First-principles data

C38-type AlMnGe | r2SCAN | EFG Vzz (Mn): 1.24 ×10²¹ V/m² | EFG asymmetry parameter η at the Mn site: 0.00 | Mn quadrupolar coupling constant CQ (absolute value): 9.86 MHz | highest zero-field quadrupole resonance frequency of the Mn nuclei: 2.96 MHz | EFG Vzz (Al): -2.40 ×10²¹ V/m² | EFG asymmetry parameter η at the Al site: 0.00
GaPd8Mn2 in Immm | r2SCAN | EFG Vzz (Mn): -0.17 ×10²¹ V/m² | EFG asymmetry parameter η at the Mn site: 0.96 | Mn quadrupolar coupling constant CQ (absolute value): 1.40 MHz | highest zero-field quadrupole resonance frequency of the Mn nuclei: 0.372 MHz | EFG Vzz (Ga): 1.35 ×10²¹ V/m² | EFG asymmetry parameter η at the Ga site: 0.46
V2LuCs3O8 in P2_1/m | r2SCAN | EFG Vzz (Lu): 4.89 ×10²¹ V/m² | EFG asymmetry parameter η at the Lu site: 0.02 | Lu quadrupolar coupling constant CQ (absolute value): 413 MHz | highest zero-field quadrupole resonance frequency of the Lu nuclei: 88.5 MHz
RuMnTlO6 in P312 | r2SCAN | EFG Vzz (Ru): 1.90 ×10²¹ V/m² | EFG asymmetry parameter η at the Ru site: 0.90 | Ru quadrupolar coupling constant CQ (absolute value): 21.1 MHz | highest zero-field quadrupole resonance frequency of the Ru nuclei: 5.68 MHz | EFG Vzz (O): -7.77 ×10²¹ V/m² | EFG asymmetry parameter η at the O site: 0.45
Ca2NiVO6 in P21/m | r2SCAN+U | EFG Vzz (Ni): 1.59 ×10²¹ V/m² | EFG asymmetry parameter η at the Ni site: 0.53 | Ni quadrupolar coupling constant CQ (absolute value): 6.21 MHz | highest zero-field quadrupole resonance frequency of the Ni nuclei: 3.25 MHz | EFG Vzz (V): 3.43 ×10²¹ V/m² | EFG asymmetry parameter η at the V site: 0.14
CrYS3 in Pnma | r2SCAN | EFG Vzz (Y): -1.01 ×10²¹ V/m² | EFG asymmetry parameter η at the Y site: 0.79 | EFG Vzz (Cr): -2.04 ×10²¹ V/m² | EFG asymmetry parameter η at the Cr site: 0.69 | Cr quadrupolar coupling constant CQ (absolute value): 7.40 MHz | highest zero-field quadrupole resonance frequency of the Cr nuclei: 3.98 MHz
ScNi2Na3O6 in C2/m | r2SCAN+U | EFG Vzz (Ni): -4.51 ×10²¹ V/m² | EFG asymmetry parameter η at the Ni site: 0.09 | Ni quadrupolar coupling constant CQ (absolute value): 17.7 MHz | highest zero-field quadrupole resonance frequency of the Ni nuclei: 8.84 MHz | EFG Vzz (Sc): 5.29 ×10²¹ V/m² | EFG asymmetry parameter η at the Sc site: 0.84
CaSn2O10P2 in Fddd | r2SCAN | EFG Vzz (Ca): 3.06 ×10²¹ V/m² | EFG asymmetry parameter η at the Ca site: 0.41 | Ca quadrupolar coupling constant CQ (absolute value): 3.02 MHz | highest zero-field quadrupole resonance frequency of the Ca nuclei: 0.637 MHz | EFG Vzz (Sn): -33.5 ×10²¹ V/m² | EFG asymmetry parameter η at the Sn site: 0.19
Fe5Mn in Cm | r2SCAN | EFG Vzz (Mn): 2.99 ×10²¹ V/m² | EFG asymmetry parameter η at the Mn site: 0.45 | Mn quadrupolar coupling constant CQ (absolute value): 23.8 MHz | highest zero-field quadrupole resonance frequency of the Mn nuclei: 6.89 MHz
ReCO4N3H6 in P-1 | r2SCAN+rVV10 | EFG Vzz (Re): -6.98 ×10²¹ V/m² | EFG asymmetry parameter η at the Re site: 0.87 | Re quadrupolar coupling constant CQ (absolute value): 327 MHz | highest zero-field quadrupole resonance frequency of the Re nuclei: 88.5 MHz | EFG Vzz (C): 3.79 ×10²¹ V/m² | EFG asymmetry parameter η at the C site: 0.08
MnFe3Sb2P6O24 in P1 | r2SCAN+U | EFG Vzz (Mn): 2.07 ×10²¹ V/m² | EFG asymmetry parameter η at the Mn site: 0.78 | Mn quadrupolar coupling constant CQ (absolute value): 16.5 MHz | highest zero-field quadrupole resonance frequency of the Mn nuclei: 4.53 MHz
YRh4B in P6/mmm | r2SCAN | EFG Vzz (B): -0.54 ×10²¹ V/m² | EFG asymmetry parameter η at the B site: 0.00 | B quadrupolar coupling constant CQ (absolute value): 0.532 MHz | highest zero-field quadrupole resonance frequency of the B nuclei: 0.266 MHz